Simulation summary

With DFT (r2SCAN), we obtain for HfPdIn [P-62c] a bulk elastic modulus of 142 GPa.

Calculations on La<sub>2</sub>Mg<sub>4</sub>PdCu [Amm2] with DFT (r2SCAN) yield a bulk elastic modulus of 52 GPa.

Calculations on SrOs2O6 [P-31m] with DFT (LDA) yield a bulk elastic modulus of 109 GPa.

With r²SCAN+rVV10, we obtain for Er<sub>5</sub>CuS<sub>4</sub> [C2/m] a bulk elastic modulus of 95 GPa.